Ti4Pt5Pd (P4/mmm, no. 123) was studied in r2SCAN+SOC, where its formation energy per atom equals -0.8 eV per atom.

Rb4SiS4 (P42/nmc, no. 137) was studied in r2SCAN+rVV10, where its energy above hull (E_hull) equals 20 meV atom⁻¹, its cohesive energy equals 3.63 eV per atom and its calculated density equals 2.97 g/cm³.